Calculated properties

Task: estimate the r2SCAN+rVV10 result for Rb3Ru4P5 (space group Im-3m, cubic).
Answer: total magnetic moment per formula unit 0.00 μB

Q: What does r2SCAN give for Co4P (space group P213, cubic)?
A: The total magnetic moment is 5.91 μB/formula unit.

Task: estimate the r2SCAN result for Cs2TeO4 (space group Pnma, orthorhombic).
Answer: magnetic moment 0.00 μB per formula unit

Q: What does BEEF-vdW give for CeP2 (space group P21/c, monoclinic)?
A: The magnetic moment per formula unit is 0.65 μB.

Task: estimate the r2SCAN result for LiGeCl3 (space group R-3, rhombohedral).
Answer: net moment 0.00 μB/formula unit

Task: estimate the LDA result for Cu2SeSO8 (space group Amm2, orthorhombic) (remark: another spin order may be lower).
Answer: net magnetic moment 1.39 μB per formula unit

Task: estimate the r2SCAN0 result for orthorhombic bixbyite Mn2O3 (remark: in its own antiferromagnetic order).
Answer: net magnetic moment 0.00 μB per formula unit

Q: What does r2SCAN give for SrFeH8 (space group P4/nmm, tetragonal)?
A: The net magnetic moment per f.u. is 0.00 Bohr magnetons.

Task: estimate the PBEsol result for Mn4CoTe6 (space group R-3, rhombohedral) (remark: another spin order may be lower).
Answer: magnetic moment 11.19 μB per formula unit

Q: What does r2SCAN+D4 give for SbF3 (space group P213, cubic)?
A: The total spin moment is 0.00 μB per formula unit.

Q: What does r2SCAN+rVV10 give for Na2Sr5Ca4Sn3O4 (space group Cmmm)?
A: The magnetic moment is 0.00 μB/formula unit.

Q: What does r2SCAN+rVV10 give for Ga5As3Te3 (space group Pmm2, orthorhombic)?
A: The net magnetic moment is 0.00 μB/formula unit.

Task: estimate the PBEsol result for WMnRh6 (space group P4/mmm, tetragonal).
Answer: total magnetic moment per formula unit 3.26 μB

Q: What does r2SCAN give for Mg7Pd3 (space group P4/mbm)?
A: The magnetic moment per formula unit is 0.00 μB.

Task: estimate the r2SCAN+rVV10 result for Cu3Si2Bi3 (space group P1, triclinic).
Answer: magnetic moment per formula unit 0.00 μB

Task: estimate the r2SCAN result for TiSn (space group P6/mmm, hexagonal) (remark: other calculations of this phase find no net moment).
Answer: magnetic moment 0.83 μB per formula unit

Q: What does r2SCAN+rVV10 give for BiMgO3 (space group R3, rhombohedral)?
A: The net magnetic moment per f.u. is 0.00 Bohr magnetons.

Task: estimate the r2SCAN result for BaZr2Ir3Al3 (space group P4/nmm, tetragonal).
Answer: total spin moment 0.00 μB/formula unit

Task: estimate the r2SCAN result for NaF(BF4) (space group P-1, triclinic).
Answer: magnetic moment per formula unit 0.00 μB

Q: What does r2SCAN+rVV10 give for La6Ge6V5S22 (space group P-1, triclinic)?
A: The net magnetic moment is 0.00 μB per formula unit.

Task: estimate the r2SCAN result for CaNdNi2 (space group R3m, rhombohedral) (remark: 4f moments left out; the magnetic order is undecided).
Answer: magnetic moment per formula unit 0.09 μB

Task: estimate the r2SCAN+U result for PbFePuO5 (space group C2/c, monoclinic).
Answer: net magnetic moment 0.00 μB/formula unit

Task: estimate the PBE result for Li6MgSi2 (space group P3m1).
Answer: total magnetic moment 0.00 μB per formula unit

Task: estimate the r2SCAN result for PbCuF4 (space group C2/m, monoclinic) (remark: another spin order may be lower).
Answer: total magnetic moment per formula unit 1.00 μB

Q: What does r2SCAN give for KPtTl (space group F-43m, cubic)?
A: The magnetic moment per formula unit is 0.00 μB.

Q: What does OFR2 give for ScMoFe4 (space group F-43m, cubic) (remark: doubtful)?
A: The magnetic moment is 6.22 μB per formula unit.

Q: What does r2SCAN+rVV10 give for V2OBr4 (space group C2/m, monoclinic)?
A: The total magnetic moment is 0.00 μB/formula unit.

Task: estimate the PBE+U result for Tl2Mn2O3 (space group P43212, tetragonal).
Answer: total magnetic moment 0.00 μB per formula unit

Q: What does HSE06 give for Cd2AlSbSe2 (space group Pmn21, orthorhombic)?
A: The magnetic moment per formula unit is 0.00 μB.

Q: What does r2SCAN+rVV10 give for ScCr2Te4 (space group C2/m)?
A: The magnetic moment per formula unit is 7.0 μB.

Task: estimate the PBE result for BaCa2MnAs3 (space group Pnma, orthorhombic) (remark: another spin order may be lower).
Answer: net magnetic moment 4.00 μB/formula unit

Q: What does AM05 give for Ca2Co3Au (space group R-3m, rhombohedral) (remark: another spin order may be lower)?
A: The magnetic moment is 3.58 μB/formula unit.